Sc₆NiGe₂ (space group P-62m) by DFT-r2SCAN → R(450 nm) 46 %, R(550 nm) 44 %, R(633 nm) 40 %, R(650 nm) 43 %
M-LiTa₃O₈, Ti-for-Ta substitution, Wyckoff position 8f (0.24, 0.09, 0.75), at the chemical potential limit most favorable to the defect by r²SCAN with HSE06 band edges → E_form (EF at midgap) 0.47 eV
ScMn₆GaSn₅ (space group P-6m2) by DFT-r2SCAN → elastic constant C11 124 GPa, elastic constant C12 24.9 GPa, elastic constant C13 34.5 GPa, elastic constant C33 188 GPa, elastic constant C44 50.5 GPa
ZrSeS/PtTe₂ van der Waals heterostructure by r²SCAN+rVV10 with HSE06 band edges (remark: unreliable, as it has next to no gap; this method failed a lab check: barrier for holes) → valence band offset of PtTe₂ with respect to ZrSeS 1.392 eV